First-principles data

Ca2AuO2Br in R-3m, #166 by PET-MAD-S 1.6 (machine-learned potential) -> cell volume (hexagonal axes, 18 atoms) 359.0 Å³